DFT results

With PBEsol, we obtain for KSbTe2 (R-3m) (remark: without LO-TO splitting) a top optical phonon of 156 cm-1.